formula; symmetry; method; isochoric specific heat at 298 K [J/(g K)]
CdZr4(PO4)6; R-3; r2SCAN; 0.548
Ba3Ga2N4; Pnna; r2SCAN; 0.314
Cs2PdI2Cl4; I4/mmm; r2SCAN+rVV10; 0.280
monoclinic sulfur trioxide (SO₃); P2₁/c; r2SCAN+rVV10; 0.769
monoclinic Sr₄PbI₄; C2/m; r2SCAN+rVV10; 0.208
triclinic Mg₂MnAsO₆; P1; r2SCAN+U; 0.654
orthorhombic CsErZnTe₃; Cmcm; r2SCAN+rVV10; 0.196
monoclinic BaMn(PO₄)₂; C2/m; r2SCAN+U; 0.513
tetragonal LiGdCl₄; I4₁/a; r2SCAN; 0.455
CrRhBr6; C2; r2SCAN+U+rVV10; 0.298
orthorhombic HfGeS₄; Cmc2₁; r2SCAN+rVV10; 0.352
tetragonal TbAgTe₂; P4̄2₁m; r2SCAN+rVV10; 0.187
rock-salt NaCl; Fm-3m; r2SCAN; 0.815
orthorhombic Sr₂CaP₂; Cmc2₁; r2SCAN+rVV10; 0.423
wurtzite manganese(II) oxide; -; r2SCAN+U; 0.578
tetragonal Zr₂FeNiSb₂; I4̄2d; r2SCAN; 0.258
tetragonal LaAcO₂Te; I4mm; r2SCAN; 0.213
orthorhombic La(CN₂)F; Cmcm; r2SCAN; 0.459
tetragonal MgGa₂GeN₄; I4̄2m; r2SCAN; 0.470
anti-bixbyite calcium nitride; -; r2SCAN; 0.719
rhombohedral CsSmS₂; R3̄m; r2SCAN+rVV10; 0.272
rhombohedral Zr₃TiS₈; R3̄m; r2SCAN+rVV10; 0.466
monoclinic Sm₂NiMnO₆; P2₁/c; r2SCAN+U; 0.381
orthorhombic ZnBeSe₂; Pmn2₁; r2SCAN; 0.377